{"compound": "Cu2ZnSnS4", "space_group": "I-4", "method": "DFT-r2SCAN", "DOS effective mass of electrons m_de [m_0]": 0.127, "effective electron mass m_n* in the direction of lowest mass [m_0]": 0.14, "effective electron mass m_n* in the direction of largest mass [m_0]": 0.143, "splitting between the lowest and next conduction bands at the conduction band minimum [eV]": 1.67, "valence-band DOS effective mass [m_0]": 1.121, "hole effective mass in the lightest direction [m_0]": 0.77}
{"compound": "trigonal Cs2Tl2V2O7", "space_group": "P-3m1", "method": "DFT-r2SCAN", "DOS effective mass of electrons m_de [m_0]": 3.72, "effective electron mass m_n* in the direction of lowest mass [m_0]": 1.09, "effective electron mass m_n* in the direction of largest mass [m_0]": 42.26, "splitting between the lowest and next conduction bands at the conduction band minimum [eV]": 0.00, "valence-band DOS effective mass [m_0]": 0.78, "hole effective mass in the lightest direction [m_0]": 0.59}
{"compound": "tetragonal HgZnGeSe4", "space_group": "I-4", "method": "r2SCAN+rVV10", "DOS effective mass of electrons m_de [m_0]": 0.13, "effective electron mass m_n* in the direction of lowest mass [m_0]": 0.12, "effective electron mass m_n* in the direction of largest mass [m_0]": 0.19, "splitting between the lowest and next conduction bands at the conduction band minimum [eV]": 2.08, "valence-band DOS effective mass [m_0]": 1.32, "hole effective mass in the lightest direction [m_0]": 0.60}